Simulation summary

crystal & space group & method & remark & result \\
\hline
LaMn₂AsN & #63 & DFT (r2SCAN) & - & conventional cell volume (20 atoms) 331.2 Å³; volume per atom 16.56 Å³ \\
In4AlSb5 & R3m & DFT (LDA) & - & cell volume V (hexagonal axes) 987.4 Å³; number of formula units Z 3 \\
CsMnBr₃ & #194 & DFT-PBEsol & not the ground state & unit-cell volume (10 atoms) 315.2 Å³; volume per atom 31.52 Å³ \\
MgRhZn & #74 & DFT (r2SCAN) & - & volume of the unit cell (12 atoms) 187.2 Å³ \\
Ca₂AlF₈ & #12 & r2SCAN+D3(BJ)-ATM & - & unit cell volume 275.3 Å³; number of atoms in the cell 22 \\
Y2MoO2 & I4/mmm & optB88-vdW & not the ground state & unit cell volume 187.1 Å³; number of atoms in the cell 10 \\
FeCoB₂ & #26 & DFT (r2SCAN) & - & unit cell volume 62.24 Å³; number of atoms in the cell 8 \\
LaAg3In2 & Cmmm & HISS+SOC & - & unit cell volume 273.3 Å³; number of atoms in the cell 12 \\